Boltzmann equation in r²SCAN predicts that ZnInAlS$_{4}$ [I-4] has a r2SCAN BTE coherent share of κ$_{lat}$ at 300 K of 1.00 %, a ratio of κ$_{L}$ in the most conductive direction to that in the least conductive at 300 K (Boltzmann transport, r²SCAN) of 1.15, a lowest directional κ$_{L}$ at 300 K (r2SCAN) of 9.70 W/m-K, a mean fractional phonon linewidth at T = 300 K from r²SCAN Boltzmann transport calculations of 1.30 % and a BTE-calculated mean phonon thermal conductivity κ$_{ph}$ at 300 K using the r²SCAN functional of 10.17 W/m-K. Boltzmann equation in r²SCAN gives ScNbN$_{2}$ [P6$_{3}$/mmc] a r2SCAN BTE coherent share of κ$_{lat}$ at 300 K of 0.13 % and a mean fractional phonon linewidth at T = 300 K from r²SCAN Boltzmann transport calculations of 0.36 %. Boltzmann equation in r²SCAN gives CaMgF$_{4}$ [C2/c] a r2SCAN BTE coherent share of κ$_{lat}$ at 300 K of 15.73 %, a ratio of κ$_{L}$ in the most conductive direction to that in the least conductive at 300 K (Boltzmann transport, r²SCAN) of 1.40, a lattice thermal conductivity along the least conductive direction at 300 K (BTE, r2SCAN) of 3.52 W/m-K, a mean fractional phonon linewidth at T = 300 K from r²SCAN Boltzmann transport calculations of 3.13 % and a lattice thermal conductivity (κ$_{xx}$ + κ$_{yy}$ + κ$_{zz}$)/3 at 300 K in r2SCAN of 4.28 W/m-K. Boltzmann equation in r²SCAN predicts that chalcopyrite CuBSe2 [I-42d] has a r2SCAN BTE coherent share of κ$_{lat}$ at 300 K of 2.64 %, a ratio of κ$_{L}$ in the most conductive direction to that in the least conductive at 300 K (Boltzmann transport, r²SCAN) of 1.15, a lattice thermal conductivity along the least conductive direction at 300 K (BTE, r2SCAN) of 6.92 W/m-K, a mean fractional phonon linewidth at T = 300 K from r²SCAN Boltzmann transport calculations of 1.38 % and a lattice thermal conductivity (κ$_{xx}$ + κ$_{yy}$ + κ$_{zz}$)/3 at 300 K in r2SCAN of 7.3 W/m-K. Boltzmann equation in r²SCAN+rVV10 gives Se11S [C2] a r2SCAN BTE coherent share of κ$_{lat}$ at 300 K of 16.00 %, a ratio of κ$_{L}$ in the most conductive direction to that in the least conductive at 300 K (Boltzmann transport, r²SCAN) of 4.14, a lattice thermal conductivity along the least conductive direction at 300 K (BTE, r2SCAN) of 0.70 W/m-K, a mean fractional phonon linewidth at T = 300 K from r²SCAN Boltzmann transport calculations of 3.00 % and a BTE-calculated mean phonon thermal conductivity κ$_{ph}$ at 300 K using the r²SCAN functional of 1.46 W/m-K. Boltzmann equation in r²SCAN predicts that alpha-Ga$_{2}$O$_{3}$ [R-3c] has a r2SCAN BTE coherent share of κ$_{lat}$ at 300 K of 4.00 %, a ratio of κ$_{L}$ in the most conductive direction to that in the least conductive at 300 K (Boltzmann transport, r²SCAN) of 1.20, a lattice thermal conductivity along the least conductive direction at 300 K (BTE, r2SCAN) of 14.16 W/m-K, a mean fractional phonon linewidth at T = 300 K from r²SCAN Boltzmann transport calculations of 2.00 %, a BTE-calculated mean phonon thermal conductivity κ$_{ph}$ at 300 K using the r²SCAN functional of 15.08 W/m-K and an isotropically averaged lattice contribution to the thermal conductivity for a crystallite size of 20 nm at 300 K (DFT, r2SCAN) of 5.76 W/m-K. Measurements on Ga2O3 (β, C2/m) find a thermal conductivity of 21 W/(m K). Boltzmann equation in r²SCAN predicts that CuAu-ordered CuInS2 [P-4m2] has a r2SCAN BTE coherent share of κ$_{lat}$ at 300 K of 0.68 %, a ratio of κ$_{L}$ in the most conductive direction to that in the least conductive at 300 K (Boltzmann transport, r²SCAN) of 1.17, a lattice thermal conductivity along the least conductive direction at 300 K (BTE, r2SCAN) of 8.54 W/m-K, a mean fractional phonon linewidth at T = 300 K from r²SCAN Boltzmann transport calculations of 1.80 % and a BTE-calculated mean phonon thermal conductivity κ$_{ph}$ at 300 K using the r²SCAN functional of 9.52 W/m-K. In the lab, CuInS2 (chalcopyrite, I-42d) shows a thermal conductivity of 0.037 W/(cm K), or 3.7 W/(m K).